1. YCrC₂ (space group P6₃/mmc): r2SCAN imaginary part of the interband dielectric function at 0.5 eV 30, imaginary part of the interband dielectric function at 0.75 eV 24, imaginary part of the interband dielectric function at 1 eV 21, imaginary part of the interband dielectric function at 1.25 eV 19, imaginary part of the interband dielectric function at 1.5 eV 14, imaginary part of the interband dielectric function at 2 eV 14